Calculated properties

With HISS, we obtain for cubic perovskite FeO3Sr a net magnetic moment of 4.0 μB per formula unit.

With r2SCAN+U, we obtain for MgNiO6Tc2 (No. 146) a total magnetic moment of 2.0 μB/formula unit.

With r²SCAN, we obtain for Cu3Gd3Sb4 (No. 220) a net magnetic moment of 7.0 μB per formula unit.

Calculations on AgSbSe (No. 62) with r2SCAN+rVV10 yield a magnetic moment per formula unit of 0.00 μB.